DFT results

Nb3CrAl2Si2 in P3m1, No. 156 by MS0 → unit cell volume 132.9 Å³, number of formula units Z 1
Rb2Li2SrF7 in C2/m, No. 12 by DFT-r2SCAN → unit cell volume 337.9 Å³, number of atoms in the cell 24
ScZn2BiO6 in R3, No. 146 by DFT-r2SCAN → unit cell volume (hexagonal axes) 349.8 Å³, number of atoms in the cell 30
NaBiO2 in R-3m, No. 166 by DFT-PBEsol → unit cell volume (hexagonal axes, 12 atoms) 180.0 Å³, volume per atom 15.00 Å³
CdSbP in C2, No. 5 by PET-OMat-S (machine-learned potential) → unit cell volume 331.8 Å³, number of formula units Z 4
Hf3Co6B3SiGe2 in Fmm2 by r2SCAN+rVV10 → unit cell volume (Z = 4) 705.0 Å³, volume per atom 11.75 Å³
Li2SiSb in P4/mmm, No. 123 by DFT-r2SCAN → unit cell volume 70.76 Å³, number of atoms in the cell 4
Ba3La in Pm-3m, No. 221 by DFT-r2SCAN → unit cell volume 220.7 Å³, number of atoms in the cell 4
Re2Al3Si in P4mm, No. 99 by DFT-r2SCAN → unit cell volume 83.34 Å³, number of atoms in the cell 6
CaMgAu2Si in I-4m2, No. 119 by DFT-r2SCAN → unit cell volume (10 atoms) 204.8 Å³, volume per atom 20.48 Å³
MgHgZn2Se4 in I-42m by SevenNet-0 (machine-learned potential) → unit cell volume 419.5 Å³, number of formula units Z 2, volume per atom 26.22 Å³
Mg7Ga in P-6m2 by DFT-PBEsol → unit cell volume (Z = 1) 171.2 Å³
Rb2ScGaBr6 in R-3, No. 148 by DFT-HSE06 → unit cell volume (hexagonal axes) 1070 Å³, number of formula units Z 3
CsKSiTeSe2 in P-1 by r2SCAN+rVV10 → unit cell volume 426.8 Å³, number of atoms in the cell 12, volume per atom 35.57 Å³
ZnInTeI in R3m by r2SCAN+rVV10 → unit cell volume (hexagonal axes, 12 atoms) 401.0 Å³
InGa6As7 in R3m, No. 160 by GFN1-xTB (tight binding) → unit cell volume (hexagonal axes) 1015 Å³, number of atoms in the cell 42
Cs2NbVBr6 in P-3m1, No. 164 by r2SCAN+U → unit cell volume 328.0 Å³, number of atoms in the cell 10
VCr2Mn in F-43m, No. 216 by DFT-r2SCAN (remark: doubtful) → unit cell volume (16 atoms) 210.0 Å³
Zr4GeC2As in P-6m2, No. 187 by DFT-r2SCAN → unit cell volume (Z = 1) 132.4 Å³
ordered CsO3Br0.5Cl0.5 in Cm, No. 8 by DFT-PBEsol → unit cell volume (20 atoms) 389.7 Å³
RuIrSi2 in Cm by DFT-r2SCAN → unit cell volume 103.4 Å³, number of formula units Z 2
CdSnMg2O4 in Imm2, No. 44 by DFT-PBEsol → unit cell volume (16 atoms) 256.1 Å³
EuPt3In in R-3m, No. 166 by DFT-PBE → unit cell volume (hexagonal axes, Z = 6) 606.0 Å³
CrB-type YGe by DFT-HSE06 → unit cell volume 181.1 Å³, number of formula units Z 4